Ga2S3 (Cmc2_1), freestanding sheet, 2 monolayers
functional: HSE06+D3
cleavage energy: 0.25 J/m2

alpha-AgGaO2 (R-3m), (11-20) surface, ending in AgGaO2 over AgGaO2, from the bulk band edges
functional: HSE06 hybrid DFT
surface ionization energy: 5.98 eV

PdIn(111) surface (Pm-3m), Pd-terminated, with In beneath
functional: r2SCAN meta-GGA
work function: 4.43 eV

Ho10Mn13C18 (I-43m)
functional: r2SCAN meta-GGA
shear modulus: 102 GPa
Young's modulus: 248 GPa
Poisson ratio: 0.22
density: 8.30 g/cm³
hydrostatic bulk modulus: 148 GPa
universal anisotropy index: 0.15